MnIr4CuAl2 (space group No. 123) by GAM (remark: doubtful) => net magnetization 0.00 μ_B/atom
FeNi2PdN (space group No. 123) by r²SCAN => net magnetization 0.86 μ_B/atom
Nb2MoCo (space group No. 123), +3.6% axial strain along [001] at fixed cross-section by GGA-PBEsol => net magnetization 0.27 μ_B/atom
LaNi3Pt2 (space group No. 191) by r²SCAN => net magnetization 0.32 μ_B/atom
LiMgAlH6 (space group No. 150) by r²SCAN => net magnetization 0.00 μ_B/atom
Ti4GaC3 MAX phase by r²SCAN => net magnetization 0.00 μ_B/atom
MnFe (space group Pm-3m) by PBEsol+SOC => net magnetization 1.51 μ_B/atom
Mn2CoPtN (space group No. 123) by r²SCAN => net magnetization 0.00 μ_B/atom
Co2GeO4 (space group R-3m) by r2SCAN+U => net magnetization 0.00 μ_B/atom
TaZn3 (space group No. 221) by revTPSS => net magnetization 0.00 μ_B/atom
MgNi2 (space group No. 227) by r2SCAN+rVV10 => net magnetization 0.19 μ_B/atom
UHSeI (space group No. 160) by r2SCAN+rVV10 => net magnetization 0.50 μ_B/atom
YAs3S6 (space group No. 148) by r2SCAN+rVV10 => net magnetization 0.00 μ_B/atom
Co4N (space group No. 221), +2.4% (001) biaxial strain, out-of-plane dimension fixed by r²SCAN => net magnetization 1.38 μ_B/atom
Mn3FeIr12 (space group No. 123) by r²SCAN => net magnetization 0.05 μ_B/atom
Mg2ZrCo (space group P4mm) by r²SCAN => net magnetization 0.00 μ_B/atom
MgCrIn5 (space group P4/mmm) by r²SCAN => net magnetization 0.54 μ_B/atom
MnCuZnP2 (space group P42/nmc) by r2SCAN+rVV10 => net magnetization 0.00 μ_B/atom
VBSeS3 (space group No. 12) by r2SCAN+rVV10 (remark: the magnetic order is undecided) => net magnetization 0.23 μ_B/atom
YCo (space group No. 194) by r²SCAN => net magnetization 0.26 μ_B/atom; vs expt.: YCo (amorphous): saturation moment per atom = 0.3 μB (film, 4.2 K)
MgMn2Ge4O12 (space group No. 5) by r2SCAN+U => net magnetization 0.42 μ_B/atom
GaGeCO6 (space group No. 14) by r2SCAN+rVV10 (remark: the magnetic order is undecided) => net magnetization 0.00 μ_B/atom
AgNi2PdO4 (space group C2/m) by r²SCAN => net magnetization 0.00 μ_B/atom
KLi2VCl6 (space group R-3) by r2SCAN+U+rVV10 => net magnetization 0.20 μ_B/atom